DFT results

With r2SCAN, we obtain for Fe2RhPt5 (Pbam) an energy above hull of 1 meV/atom, a cohesive energy of 5.68 eV/atom, a states at Fermi level of 0.63 per eV per atom, an unenhanced Sommerfeld coefficient of 11.92 mJ/(mol K²), a density of 17.03 g/cm³ and a formation energy with spin-orbit coupling of -0.268 eV/atom.